[DFT (r2SCAN)] Ti2PtGa2 (space group P4/mbm): plasma frequency = 2.22 eV, √⟨v_F²⟩ = 2.40 ×10⁵ m/s, ρ·λ = 25.8 ×10⁻¹⁶ Ω m², ωp,min = 1.88 eV, Drude plasma energy (maximum over directions) = 2.78 eV, ρλ product along the best axis = 17.8 ×10⁻¹⁶ Ω m²
[r2SCAN and r2SCAN+rVV10] Sr2AuBi (space group Fm-3m): highest infrared-active longitudinal optical mode frequency = 123 cm⁻¹
[HSE06+SOC] As4 Hf1 Pd4 Ti2 (space group Pm), holes: Seebeck coefficient (1e+18 cm⁻³ doping, 900 K) = 10 μV K⁻¹, Seebeck coefficient (1e+19 cm⁻³ doping, 900 K) = 11 μV K⁻¹, Seebeck coefficient (1e+20 cm⁻³ doping, 900 K) = 17 μV K⁻¹, Seebeck coefficient (1e+21 cm⁻³ doping, 900 K) = 52 μV K⁻¹
[DFT (r2SCAN)] MgTiIr2 (space group Fm-3m), at 600 K: median mean free path of heat-carrying phonons = 64 nm, median vg of heat-carrying phonons = 2.7 km s⁻¹, median heat-carrier lifetime = 24 ps
[DFT (r2SCAN)] B2 Nb2 Ru5 Sc1 (space group Cmmm): real part of the relative permittivity at 633 nm = 21, optical dielectric constant (imaginary part, 633 nm) = 31
[r2SCAN+rVV10] Mn1 Te6 Ti2 (space group P-3m1): μ_Mn = 3.53 Bohr magnetons, μ_Ti = 0.05 Bohr magnetons
[r2SCAN+U] Ag1 Cl5 Pu1 Tl1 (space group C2/c): μ0M = 0.24 T
[r2SCAN, against HSE06's band edges] Al1 Ga7 O12 (space group P-1), P_i: position of the defect's donor level below E_CBM = 1.14 eV, acceptor energy level EA measured from the top of the valence band = 3.24 eV, depth of the defect's deepest level from the nearer band edge = 2.07 eV